Within DFT-r2SCAN, alpha-tellurium dioxide is found to have a formation energy from the elements of -1.06 eV per atom. Experiment gives TeO2 (P41212) a formation enthalpy of -322.6 kJ/mol (298 K).
NaSr2ReN4 (P21/m, No. 11) was studied in DFT-r2SCAN, where its formation energy from the elements equals -0.93 eV per atom.
Within DFT-r2SCAN, Y3ScRh8 (R3m) is found to have a formation energy from the elements of -0.76 eV per atom.
Within r²SCAN+rVV10, C24H30O18P6Tb2 (P-1, No. 2) is found to have a formation energy from the elements of -0.93 eV per atom.
Within DFT-r2SCAN, KTlRe2O8 (I-4) is found to have a formation energy from the elements of -1.86 eV per atom.
CaMgZr2N4 (R-3m, No. 166) was studied in DFT-r2SCAN, where its formation energy from the elements equals -1.68 eV per atom.
BiCdVO5 (Pna21, No. 33) was studied in DFT-r2SCAN, where its formation energy from the elements equals -1.94 eV per atom.
Within DFT-r2SCAN, Y3Pd4As4 (Immm, No. 71) is found to have a formation energy from the elements of -1.12 eV per atom.
Within DFT-r2SCAN, Y6In2N (Fm-3m, No. 225) is found to have a formation energy from the elements of -0.76 eV per atom.
Rb2PtH4 (P42/mnm, No. 136) was studied in DFT-r2SCAN, where its formation energy from the elements equals -0.48 eV per atom.
Tl2Ac2ZrSe6 (C2/m, No. 12) was studied in r²SCAN+rVV10, where its formation energy from the elements equals -1.57 eV per atom.
CuGaRhSe4 (P4122) was studied in DFT-r2SCAN, where its formation energy from the elements equals -0.48 eV per atom.
InGaB2Sb4 (Amm2, No. 38) was studied in DFT-HSE06, where its formation energy from the elements equals 0.28 eV per atom.
Within DFT-PBEsol, Sr2GaSiN (P21/m, No. 11) is found to have a formation energy from the elements of -0.66 eV per atom.
Within DFT-r2SCAN, BaSb2Xe5F22 (Fmmm, No. 69) is found to have a formation energy from the elements of -1.76 eV per atom.
IrAu2Sn6 (Immm, No. 71) was studied in DFT-r2SCAN, where its formation energy from the elements equals -0.12 eV per atom.